With PBE, we obtain for Li2RhGa (F-43m) an incompressibility of 83 GPa.
With PBEsol+DMFT at 600 K, paramagnetic, we obtain for YMnO3 (P63cm) (double counting: following, kelvin: 600) an energy gap from paramagnetic DMFT of 1.4 eV, a largest persistent on-site moment along one axis in the paramagnetic DMFT solution of 3.9 Bohr magnetons and a largest instantaneous local magnetic moment along one axis from DMFT of 3.99 Bohr magnetons. Experimentally, YMnO3 (hexagonal, P63cm) has an optical gap of 1.28 eV (single crystal, 298 K, absorption edge).